Calculated properties

DFT (r2SCAN) run on TaNbB3 (Cmcm, #63) finished: spectral extent of optical hyperbolicity = 0.00 eV, average interband dielectric loss factor ε″ over the 800–2500 nm band = 45
DFT (r2SCAN) run on Ca2Rh3P3 (Immm, #71) finished: spectral extent of optical hyperbolicity = 0.00 eV, average interband dielectric loss factor ε″ over the 800–2500 nm band = 35
DFT (r2SCAN) run on Y2Pd2Ag (P4/mbm, #127) finished: spectral extent of optical hyperbolicity = 0.00 eV, average interband dielectric loss factor ε″ over the 800–2500 nm band = 38
DFT (r2SCAN) run on Ni5InSi (P4/mmm, #123) finished: spectral extent of optical hyperbolicity = 0.00 eV, average interband dielectric loss factor ε″ over the 800–2500 nm band = 48
DFT (r2SCAN) run on Au3Zn13 (Amm2) finished: spectral extent of optical hyperbolicity = 0.00 eV, average interband dielectric loss factor ε″ over the 800–2500 nm band = 81
DFT (r2SCAN) run on SrRhPt2Ga4 (R-3m, #166) finished: spectral extent of optical hyperbolicity = 0.00 eV, average interband dielectric loss factor ε″ over the 800–2500 nm band = 26
DFT (r2SCAN) run on Ca2Ni3Ge5 (Ibam) finished: spectral extent of optical hyperbolicity = 0.00 eV, average interband dielectric loss factor ε″ over the 800–2500 nm band = 39
DFT (r2SCAN) run on ScIr2Ga7 (I4/mmm) finished: spectral extent of optical hyperbolicity = 0.00 eV, average interband dielectric loss factor ε″ over the 800–2500 nm band = 32